Calculated properties

When a self-trapped electron in cubic IrAs₃ (Im-3) is calculated with r2SCAN (remark: no self-trapped carrier was found), the self-trapping energy is 0.00 eV.
When Li at the Be position (LiBe) in hexagonal SrBe₃O₄ (P-62c) (Wyckoff 4f, x = 1/3, y = 2/3, z = 0.57, chemical potentials most favourable to this defect) is calculated with r²SCAN with HSE06 band edges (remark: further charges may be stable), the E_form at the VBM (q = +1) is 1.63 eV, the E_form at the VBM (q = 0) is 1.60 eV and the E_form at the VBM (q = -1) is 3.15 eV.
We ran r2SCAN on monoclinic BaHf₂F₁₀ (C2/c) and found that its calculated band gap Eg is 7.53 eV.
When hexagonal CeHI₂ (P6₃/mmc) is calculated with rVV10, the theoretical density is 5.628 g/cc, the average nearest-neighbor distance ⟨dNN⟩ is 2.836 Å, the lattice parameter a is 4.173 Å, the c lattice constant is 15.45 Å and the average distance from the Ce site to its 3 nearest neighbors is 2.409 Å.
When triclinic C₁₆H₁₁FO₄ (P-1) is calculated with r²SCAN+rVV10, the average volume per atom is 9.5 Å^3/atom.
When the (11-23) surface of La2MgAl3 (R-3m) is calculated with r²SCAN+rVV10, the surface energy per unit area is 1.21 J/m2.
When NaNbTe2 (P63/mmc) is calculated with r²SCAN+rVV10, the enthalpy of formation is -0.75 eV atom⁻¹.
We ran r2SCAN on monoclinic Ca₂Ti₃O₈ (C2/m) (remark: without LO-TO splitting) and found that its highest Γ-point phonon frequency is 698 cm^-1.
When monoclinic Ga₁₀O₁₄S (C2/m) is calculated with r2SCAN, the net magnetization is 0.00 μ_B/atom.
We ran rVV10 on monoclinic HfZr₂TiTe₈ (P2/m) and found that its electronic DOS in a window of about ±0.4 eV centered on the Fermi energy is 0.419 states/eV per atom.
When MgRhP (Pnma) is calculated with r2SCAN, the ρλ figure of merit along the worst transport axis is 25.0 ×10⁻¹⁶ Ω m².
When tetragonal SrCaHf₂N₄ (P4mm) (+1.6% (001) biaxial strain) is calculated with r²SCAN+D3(BJ), the min. optical phonon freq. at Γ (imag. as negative) is -76.52 cm^-1, the direction-averaged optical dielectric constant is 6.040 and the isotropically averaged refractive index n(λ → ∞) is 2.458.
We ran SevenNet-l3i5+D3(BJ) (machine-learned potential) on tetragonal Hf₃GeO₈ (I-42m) and found that its enthalpy of formation is -3.15 eV atom⁻¹.
We ran PBE0 on Cs3RbPb5Po(CO3)4F4 (R3m) and found that its enthalpy of formation is -1.72 eV atom⁻¹.
When Fe4Ni (Fmmm) is calculated with r2SCAN, the N_3d(EF) of Fe in states/(eV·Fe atom) is 0.63 and the N_3d(EF) of Ni in states/(eV·Ni atom) is 0.82.
We ran MACE-MPA-0 (machine-learned potential) on trigonal TiPdB (P-3m1) and found that its average volume per atom is 12.3 Å^3/atom.
When an AlN(10-10)/CaTe(100) stack is calculated with r²SCAN+rVV10, the work of separation is 0.746 J/m2, the closest atomic contact across the interface is 2.47 Å and the interface dipole is 0.468 eV.
We ran r2SCAN on tetragonal Ag₂FeGeS₄ (I-4) and found that its elastic constant C16 is -0.7 GPa.
We ran r2SCAN on ScPt2Si2 (P4/nmm) and found that its N_3d(EF) of Sc in states/(eV·Sc atom) is 1.00, its N_5d(EF) of Pt in states/(eV·Pt atom) is 0.29 and its N_3p(EF) of Si in states/(eV·Si atom) is 0.33.
When orthorhombic YPd (Cmcm) is calculated with r2SCAN, the avg. on-site spring constant k of Y is 90 N/m and the avg. on-site spring constant k of Pd is 68 N/m.
When trigonal Cs₃RbSc₂Br₉ (P-3m1) is calculated with r²SCAN+rVV10, the minimum Sc–Br interatomic distance is 2.62 Å, the minimum Rb–Br interatomic distance is 3.23 Å and the minimum Cs–Br interatomic distance is 3.80 Å.
When FeNiGa2 (P4/mmm) is calculated with r2SCAN, the logarithmic volume derivative of the magnetic moment is 1.43 and the bulk modulus under hydrostatic loading is 150 GPa.
We ran r2SCAN on Ti8Al4C3O (P-3m1) and found that its oxygen 2p occupation number per atom is 4.9 and its occupied O 2p band center relative to the Fermi level is -7.71 eV.
We ran r2SCAN on Bi3MgZn2O8 (P-1) (remark: metallic, and in good metals electrons carry most of the heat) and found that its Pugh's ratio B/G is 2.11, its P-wave velocity VP is 4.11 km/s, its S-wave velocity VS is 2.22 km/s, its Debye velocity is 2.48 km/s, its Debye temperature θD is 302 K and its minimum lattice thermal conductivity κ_min is 0.80 W/(m K).